{"formula": "dibarium silicide", "sg": "Pnma", "xc": "r2SCAN meta-GGA", "NN Ba–Si separation [Å]": 3.32}
{"formula": "Ta6VPt", "sg": "Pm-3", "xc": "r2SCAN meta-GGA", "d_NN(Ta–Ta) [Å]": 2.57, "NN Ta–V separation [Å]": 2.88, "NN Ta–Pt separation [Å]": 2.89}